At the MS-B86bl level, hexagonal Zr₃Cu₄Ge₂ in P6̄2m, no. 189 shows a unit-cell volume of 141.7 Å³, a number of atoms in the cell of 9 and a volume per atom of 15.75 Å³.

According to r²SCAN, LaSc2NiIr2Sn3 in Amm2 has a unit-cell volume of 358.7 Å³ and a number of formula units Z of 2.